DFT results

r2SCAN gives rhombohedral Cr2Ba2N5 [#166] a unit cell volume (hexagonal axes) of 435.8 Å³ and a number of formula units Z of 3.

WC predicts that cubic AuLaNaSb [#216] has a cell volume of 413.4 Å³, a number of formula units Z of 4 and a volume per atom of 25.84 Å³.

PET-OMat-S (machine-learned potential) predicts that monoclinic Al4GaInSb2As4 [#12] has a cell volume of 520.8 Å³, a number of atoms in the cell of 24 and a volume per atom of 21.70 Å³.

PET-OMat-S+D3(BJ) (machine-learned potential) gives monoclinic VSrI4 [#10] a unit cell volume (6 atoms) of 221.5 Å³ and a volume per atom of 36.92 Å³.

r2SCAN gives Ga4AsSb3 [I-42m] a unit-cell volume of 435.4 Å³ and a number of atoms in the cell of 16.

PBEsol+D3(BJ) predicts that AuIn2 [Fm-3m] has a cell volume (12 atoms) of 266.6 Å³.

r²SCAN+U gives scheelite-type UGeO4 a volume of the unit cell of 293.8 Å³ and a number of formula units Z of 4.

r2SCAN predicts that NiCoS4 [P21/c] has a unit cell volume (12 atoms) of 176.4 Å³ and a volume per atom of 14.70 Å³.

PET-MAD-S 1.6 (machine-learned potential) gives NaCdSi [P4/nmm] a unit cell volume of 138.7 Å³, a number of formula units Z of 2 and a volume per atom of 23.11 Å³.

PBEsol predicts that rhombohedral Re3Ta2 [#166] has a cell volume V (hexagonal axes, 15 atoms) of 235.2 Å³ and a volume per atom of 15.68 Å³.

r²SCAN+D4 gives monoclinic GaIn3Se3S [#6] a unit cell volume of 444.4 Å³, a number of formula units Z of 2 and a volume per atom of 27.77 Å³.

r2SCAN predicts that tetragonal InAcGe [#109] has a cell volume (Z = 4) of 347.2 Å³.

MACE-MPA-0 (machine-learned potential) predicts that trigonal Ru2Hf4BN [#164] has a unit cell volume of 123.2 Å³ and a number of atoms in the cell of 8.

r2SCAN gives RbCsCaH4 [I4mm] a cell volume (14 atoms) of 313.0 Å³ and a volume per atom of 22.36 Å³.

PBEsol gives orthorhombic Al3Mo4 [#69] a volume of the unit cell (28 atoms) of 420.3 Å³.

PBE0 gives KEuGeS4 [P21] a volume of the conventional unit cell (14 atoms) of 372.3 Å³ and a volume per atom of 26.59 Å³.

AM05 predicts that trigonal Zn8S7Se [#156] has a unit cell volume of 323.5 Å³, a number of formula units Z of 1 and a volume per atom of 20.22 Å³.

MACE-MPA-0 (machine-learned potential) predicts that Mg6Ga5Al [Immm] has a cell volume of 464.4 Å³ and a number of formula units Z of 2.

PBEsol gives orthorhombic Al2NiRh [#65] a unit cell volume of 100.5 Å³ and a number of formula units Z of 2.

PBEsol predicts that tetragonal Zn2NCl [#115] has a unit cell volume of 67.89 Å³ and a number of formula units Z of 1.

MS2 predicts that rock-salt BaSe [Fm-3m] has a conventional cell volume (Z = 4) of 290.6 Å³.

HSE06 gives CsScCdF6 [P312] a unit cell volume (9 atoms) of 187.7 Å³.

r2SCAN gives cubic ordered Sr0.25Ca0.75O [#221] a unit cell volume of 117.7 Å³, a number of atoms in the cell of 8 and a volume per atom of 14.72 Å³.

r²SCAN+rVV10 gives Tl2UTe3 [C2/m] a unit-cell volume of 854.6 Å³ and a number of atoms in the cell of 24.